Simulation summary

formula	symmetry	theory	result
LaPrCr2O6	Pmc21	r²SCAN+rVV10, without spin-orbit coupling, averaged at 300 K, over all directions	mean hole mass 4.91 mₑ
Y2Te3 (diyttrium tritelluride)	Immm, No. 71	a calculation of effective masses (r²SCAN on HSE06+D3's structure, without spin-orbit coupling)	mean hole mass 0.40 mₑ; hole mass in the lightest direction 0.35 mₑ; hole mass in the heaviest direction 0.45 mₑ; density-of-states mass of the holes 0.57 mₑ; holes' distance to the next band at their edge 0.02 eV; holes' least distance to the next band, among the states near their edge 0.00 eV